First-principles data

Within r2SCAN, BaYGe2 [P21/m] (remark: the magnetic order is undecided) is found to have a largest atomic moment of 0.05 μB, a magnetisation of 0.03 T and a size of the spin polarisation at Fermi level of 12 %.
Within r2SCAN, glassy W0.67N0.28P0.05 (remark: a learned potential made the glass) is found to have a harmonic heat capacity (500 K) of 0.181 J/(g K) and a harmonic heat capacity (600 K) of 0.185 J/(g K).
V 2p in Mg2V2O7 [P-1] (reference: vanadium, in space group 229) was studied in r2SCAN, where its binding energy from the valence band top equals 514.52 eV, its binding energy shift equals 2.42 eV, its initial state part of the shift equals 0.34 eV and its screening part of the shift equals 2.08 eV.
Within r2SCAN, a random alloy of Nb0.75Al0.25B2 [P6/mmm] is found to have a mean nearest neighbour distances (Nb–B) of 2.44 Å and a mean nearest neighbour distances (Al–B) of 2.41 Å.